First-principles data

r2SCAN+U gives B$_4$BiMn$_3$O$_{12}$ (space group C2, No. 5) a number of electrons in occupied 6s states per Bi atom of 1.9, a band center ε_6s − E$_{VBM}$ of occupied Bi states of -8.74 eV, a number of electrons in occupied 6p states per Bi atom of 1.2, a band center ε_6p − E$_{VBM}$ of occupied Bi states of -4.63 eV, a number of electrons in occupied 3d states per Mn atom of 4.9 and a band center ε_3d − E$_{VBM}$ of occupied Mn states of -3.73 eV.

r2SCAN+U gives NbO$_5$W (space group C2/c, No. 15) a number of electrons in occupied 4d states per Nb atom of 2.5, a band center ε_4d − E$_{VBM}$ of occupied Nb states of -4.97 eV, a number of electrons in occupied 5d states per W atom of 3.2, a band center ε_5d − E$_{VBM}$ of occupied W states of -4.46 eV, a number of electrons in occupied 2p states per O atom of 4.9 and a band center ε_2p − E$_{VBM}$ of occupied O states of -3.76 eV.

r2SCAN+rVV10 predicts that C$_{16}$H$_{20}$CoN$_{14}$S$_2$ (space group P$\bar{1}$, No. 2) has a number of electrons in occupied 3d states per Co atom of 7.2, a band center ε_3d − E$_{VBM}$ of occupied Co states of -1.94 eV, a number of electrons in occupied 2p states per C atom of 2.5, a band center ε_2p − E$_{VBM}$ of occupied C states of -6.20 eV, a number of electrons in occupied 2p states per N atom of 3.1 and a band center ε_2p − E$_{VBM}$ of occupied N states of -5.05 eV.

r2SCAN gives Bi$_6$MoO$_{18}$Ti$_3$ (space group P1, No. 1) a number of electrons in occupied 6s states per Bi atom of 1.8, a band center ε_6s − E$_{VBM}$ of occupied Bi states of -8.00 eV, a number of electrons in occupied 6p states per Bi atom of 1.3, a band center ε_6p − E$_{VBM}$ of occupied Bi states of -3.51 eV, a number of electrons in occupied 3d states per Ti atom of 2.0 and a band center ε_3d − E$_{VBM}$ of occupied Ti states of -3.05 eV.

r2SCAN+rVV10 predicts that AgTe$_3$TlZr (space group P2$_1$/m, No. 11) has a number of electrons in occupied 6s states per Tl atom of 1.9, a band center ε_6s − E$_{VBM}$ of occupied Tl states of -5.26 eV, a number of electrons in occupied 6p states per Tl atom of 1.1, a number of electrons in occupied 4d states per Ag atom of 9.8, a band center ε_4d − E$_{VBM}$ of occupied Ag states of -4.78 eV and a number of electrons in occupied 4d states per Zr atom of 2.8.

r2SCAN predicts that MnS$_3$Zr (space group P2$_1$/m, No. 11) has a number of electrons in occupied 3d states per Mn atom of 5.3, a band center ε_3d − E$_{VBM}$ of occupied Mn states of -2.81 eV, a number of electrons in occupied 4d states per Zr atom of 2.6, a number of electrons in occupied 3p states per S atom of 4.8 and a band center ε_3p − E$_{VBM}$ of occupied S states of -3.20 eV.

r2SCAN gives F$_6$GeNaRb (space group P312, No. 149) a number of electrons in occupied 4p states per Rb atom of 6.0, a band center ε_4p − E$_{VBM}$ of occupied Rb states of -6.08 eV, a number of electrons in occupied 4s states per Ge atom of 0.5, a band center ε_4s − E$_{VBM}$ of occupied Ge states of -5.97 eV, a number of electrons in occupied 4p states per Ge atom of 0.7 and a band center ε_4p − E$_{VBM}$ of occupied Ge states of -3.22 eV.

r2SCAN+rVV10 predicts that C$_{15}$H$_{15}$ClO$_6$ (space group P2$_1$, No. 4) has a number of electrons in occupied 3p states per Cl atom of 5.1 and a band center ε_3p − E$_{VBM}$ of occupied Cl states of -2.78 eV.

r2SCAN gives AuGeY$_2$ (space group P2$_1$/m, No. 11) a number of electrons in occupied 4p states per Ge atom of 3.4 and a mean energy of the filled germanium 4p states measured from the Fermi level of -2.29 eV.

r2SCAN gives InLa$_4$Pt$_2$ (space group Pbam, No. 55) a number of electrons in occupied 5s states per In atom of 1.2, a mean energy of the filled indium 5s states measured from the Fermi level of -5.39 eV, a number of electrons in occupied 5p states per In atom of 2.1 and a mean energy of the filled indium 5p states measured from the Fermi level of -1.69 eV.

r2SCAN predicts that Ag$_2$NY$_6$ (space group P2$_1$/c, No. 14) has a number of electrons in occupied 4d states per Y atom of 2.0, a mean energy of the filled yttrium 4d states measured from the Fermi level of -1.41 eV, a number of electrons in occupied 4d states per Ag atom of 9.7, a mean energy of the filled silver 4d states measured from the Fermi level of -5.12 eV, a number of electrons in occupied 2p states per N atom of 4.2 and a mean energy of the filled nitrogen 2p states measured from the Fermi level of -3.90 eV.

r2SCAN predicts that Ga$_2$MnPt$_2$ (space group Pmmn, No. 59) has a number of electrons in occupied 4p states per Ga atom of 2.2 and a mean energy of the filled gallium 4p states measured from the Fermi level of -4.00 eV.